Computed values

[a search for surface states (r²SCAN)] ThPtSn [F-43m] (remark: may differ on a face or cut of like energy): calculated reach of empty surface states into the gap = 0.17 eV, calculated reach of filled surface states into the gap = 0.55 eV, calculated part of the gap that surface states fill = 0.72 eV